Computed values

According to PW91, HfWO₅ (No. 107) has a conventional cell volume (Z = 2) of 272.7 Å³.
According to r²SCAN+rVV10, GaTeBr (Pnnm) has a volume of the conventional unit cell (12 atoms) of 369.8 Å³.
According to r2SCAN meta-GGA, Sr₄Ti₃IrO₁₂ (No. 83) has a volume of the unit cell of 239.6 Å³ and a number of atoms in the cell of 20.
According to DFT-LDA, ordered In₀.₅Al₀.₅As₀.₂₅P₀.₇₅ (No. 156) has a unit cell volume (8 atoms) of 184.4 Å³.
According to r2SCAN meta-GGA, BeCO3 (R-3c) has a unit cell volume (hexagonal axes) of 214.2 Å³, a number of atoms in the cell of 30 and a volume per atom of 7.140 Å³.
According to WC, MoP (Fm-3m) has a cell volume V of 119.6 Å³, a number of atoms in the cell of 8 and a volume per atom of 14.95 Å³.
At the r²SCAN+U level, HoNiO₃ perovskite (No. 14) shows a unit cell volume of 209.2 Å³ and a number of atoms in the cell of 20.
At the GGA-PBEsol level, BaSbTe2F (P4/mmm) shows a unit cell volume of 153.5 Å³ and a number of atoms in the cell of 5.
According to optB86b-vdW, SbF₃ (No. 40) has a unit cell volume of 255.8 Å³, a number of atoms in the cell of 16 and a volume per atom of 15.99 Å³.
According to r2SCAN meta-GGA, NaLaGeSe₄ (No. 40) has a cell volume V of 756.3 Å³ and a number of formula units Z of 4.
At the MACE-MPA-0 (machine-learned potential) level, MnPd4Cu2Ni2 (Imm2) shows a unit cell volume of 244.8 Å³, a number of atoms in the cell of 18 and a volume per atom of 13.60 Å³.
At the PET-OMat-S (machine-learned potential) level, SiSn (No. 194) (remark: doubtful: it relaxed to a cell whose proportions differ from the given one's by over 8%) shows a unit-cell volume of 93.36 Å³ and a number of formula units Z of 2.
At the HSE06 hybrid DFT level, BaPbSrCaTe₄ (No. 10) shows a conventional cell volume (8 atoms) of 298.3 Å³.
At the GGA-PBEsol level, ordered Ge₀.₄Si₀.₆ (No. 12) shows a unit cell volume (20 atoms) of 423.2 Å³.
At the HISS level, La₂Ru₂Ir₂As₃P (No. 5) shows a volume of the conventional unit cell of 372.1 Å³ and a number of formula units Z of 2.
According to vdW-DF-cx, Mn₈N (No. 225) (remark: doubtful) has a unit-cell volume of 365.7 Å³, a number of atoms in the cell of 36 and a volume per atom of 10.16 Å³.